Computed values

Compound & Space group & Case & Method & Remark & Result & experiment \\
\hline
Cu$_6$ZnAl$_5$ & No. 71 & - & r2SCAN meta-GGA & - & R at λ = 450 nm 74 %; R at λ = 550 nm 71 %; R at λ = 633 nm 70 %; R at λ = 650 nm 70 % & - \\
CsAgMnCl6 & P312 & - & HSE06 hybrid DFT & - & max. abs. magnetic moment per Mn atom (within atomic spheres) 4.36 μ_B; max. abs. magnetic moment per Ag atom (within atomic spheres) 0.57 μ_B; max. abs. magnetic moment per Cl atom (within atomic spheres) 0.16 μ_B & - \\
ScZn2Sn & P4/mmm & neutral Zn vacancy, Zn-rich & r2SCAN meta-GGA & - & formation energy of the unrelaxed defect 0.87 eV; ΔM$_{tot}$ 0.0 μ_B & - \\
C16H10O6 & P21/c & - & r2SCAN+rVV10 & - & average volume of carbon atoms by Bader partitioning 9.4 Å3; average volume of hydrogen atoms by Bader partitioning 5.4 Å3; average volume of oxygen atoms by Bader partitioning 16.2 Å3 & - \\
CdSnPAs & No. 160 & - & PET-OMAD-S (machine-learned potential) & metallic, and in good metals electrons carry most of the heat; the lattice part leaves out scattering by electrons, so may be too high & lowest zone-centre optic mode frequency (negative when imaginary) 44.74 cm^-1; direction-averaged lattice contribution to the thermal conductivity at 300 K 8.452 W/m·K; κ$_{ph}$(300 K) perpendicular to the c axis 10.04 W/m·K; lattice contribution to the c-axis thermal conductivity at 300 K 5.287 W/m·K; isotopically pure lattice thermal conductivity κ$_{pure}$ at 300 K, averaged over x, y and z 8.668 W/m·K & - \\
La$_2$Au$_4$Ga$_3$Bi & No. 115 & - & r2SCAN meta-GGA & - & principal EFG component V$_{zz}$ at the La site 5.44 ×10²¹ V/m²; La quadrupolar asymmetry parameter η$_Q$ 0.72; La quadrupolar coupling constant C$_Q$ (absolute value) 27.1 MHz; frequency of the uppermost La NQR line 5.49 MHz; principal EFG component V$_{zz}$ at the Bi site -24.1 ×10²¹ V/m²; Bi quadrupolar asymmetry parameter η$_Q$ 0.00 & - \\
Ir$_2$RhGa$_4$ & No. 139 & neutral Ga-on-Rh antisite defect, calculated in a cell of 28 atoms & GGA-PBEsol & - & near-Fermi-level density of states (DOS, window half-width ≈ 0.4 eV) 0.417 states/eV per atom & - \\
Hf3TiIn2C2 & P3m1 & - & r2SCAN meta-GGA & - & bulk modulus 137 GPa & - \\
ScInS$_2$ & No. 166 & self-trapped hole & r2SCAN meta-GGA & no self-trapped carrier was found & self-trapping energy E$_{ST}$ 0.00 eV & - \\
B$_4$C & No. 11 & - & HSE06 hybrid DFT & - & theoretical band gap E$_g$ 3.80 eV & B4C (rhombohedral, R-3m): band gap 2.1 eV (298 K, listed as direct) \\
Zr$_6$ZnBi$_2$ & No. 189 & - & SCAN & - & near-Fermi-level density of states (DOS, window half-width ≈ 0.2 eV) 0.540 states/eV per atom & - \\
ScZr$_2$Sb & No. 63 & - & r2SCAN meta-GGA & - & real relative permittivity (n² − k²) at 633 nm 2.0; absorptive part ε$_2$ of the complex permittivity for 633 nm light 15 & - \\
SmYO$_2$Br$_2$ & No. 74 & - & r2SCAN+SOC & - & highest spin moment of any atom 4.816 μ_B; maximum absolute site-resolved orbital moment m$_{orb}$ 0.404 μ_B & - \\
LaCuTe$_2$ & No. 10 & - & r2SCAN+rVV10 & - & m$_e$* at 20° from the (100) plane normal 0.28 mₑ; effective mass of electrons at an angle of 20° to the crystallographic c axis 0.44 mₑ; electron m* (∥ b) 0.54 mₑ & - \\
Gd$_4$VO$_4$Se$_4$ & No. 12 & - & r2SCAN meta-GGA & - & width of the fully spin-polarized energy window below the VBM 0.03 eV; spin splitting between the conduction band edges 0.55 eV & - \\
CsKC$_4$Bi$_3$Se & No. 6 & - & r2SCAN+rVV10 & - & ΔE$_f$ -0.25 eV/atom & - \\